First-principles data

DFT-LDA gives a two-dimensional crystal of PdPtCl₄ (Pc, monoclinic) (1 layer) (remark: doubtful: it includes the strain energy of another functional's geometry) an energy of cleavage of 0.37 J m-2.

r²SCAN predicts that SrIr₂As₂ (I4/mmm, tetragonal) (no spin) has a formation energy of -0.70 eV atom⁻¹.